crystal & symmetry & system & method & remark & highest zone-center phonon [cm⁻¹] \\
\hline
AuScSnS3 & Cmcm & - & r²SCAN & without LO-TO splitting & 354 \\
V2WTi & Fm-3m & at 3 GPa & HSE & without LO-TO splitting & 255 \\
Sn2SeS & No. 26 & - & r2SCAN+rVV10 & without LO-TO splitting & 272 \\
M-HoTaO4 & - & - & r²SCAN & without LO-TO splitting & 818 \\
Zr4SnC2As & No. 187 & - & GGA-PBEsol & without LO-TO splitting & 549 \\
YCuSnSe3 & No. 63 & - & r²SCAN & has imaginary modes; without LO-TO splitting & 202 \\
Al4PAs3 & No. 115 & +2% biaxial strain parallel to (001) & GGA-PBEsol & without LO-TO splitting & 411 \\
Li3CeBi2 & P-3m1 & +1.5% biaxial strain in the (10-10) plane, other dimensions held & GGA-PBEsol & without LO-TO splitting & 361 \\
In3YSb2Te6 & Cm & - & HSE & without LO-TO splitting & 168 \\
Fe3PtPd2Ni2 & No. 38 & - & EAM (force field) & without LO-TO splitting & 261 \\
SrMn2Sb2 & No. 164 & - & r2SCAN+rVV10 & without LO-TO splitting & 210 \\
Pt2CuAl & I4/mmm & - & GAM & without LO-TO splitting & 309 \\
Cs3Y2(NH2)9 & No. 167 & - & r²SCAN & has imaginary modes; without LO-TO splitting & 3554 \\
RbSmO2 & R-3m & - & r²SCAN & without LO-TO splitting & 460 \\
Cs3AgMoWO8 & No. 156 & - & GGA-PBEsol & without LO-TO splitting & 919 \\
TlGaTe2 & No. 40 & - & PET-MAD-S 1.6 (machine-learned potential) & without LO-TO splitting & 246 \\